Simulation summary

With r2SCAN+rVV10, we obtain for AgCuZnSnTe₄ (I-4, no. 82) a theoretical density of 6.02 g/cm³ and a formation energy with respect to competing phases of 20 meV per atom.